Simulation summary

Formula, Space group, Functional, Elastic stiffness constant C11 [GPa], Elastic stiffness constant C12 [GPa], Elastic stiffness constant C13 [GPa], Elastic stiffness constant C22 [GPa], Elastic stiffness constant C23 [GPa], Elastic stiffness constant C33 [GPa]
monoclinic K3Fe(CN)6, P21/c, r²SCAN, 22.8, 15.8, 12.5, 28.9, 14.3, 36.1